Crystal; Space group; Theory; Result
Zr2Zn3Al; Pmm2; r²SCAN; "n(Zr 4d) per atom summed over filled states 3.5; centroid of the occupied Zr 4d PDOS (EF = 0) -1.77 eV; n(Zn 3d) per atom summed over filled states 9.9; centroid of the occupied Zn 3d PDOS (EF = 0) -7.29 eV; n(Al 3p) per atom summed over filled states 2.8; centroid of the occupied Al 3p PDOS (EF = 0) -2.72 eV"
Rb3Mg2Cl7; I4/mmm; r2SCAN+rVV10; "n(Rb 4p) per atom summed over filled states 6.0; Rb 4p-band center vs. VBM (occupied states) -8.48 eV; n(Cl 3p) per atom summed over filled states 5.8; Cl 3p-band center vs. VBM (occupied states) -1.25 eV"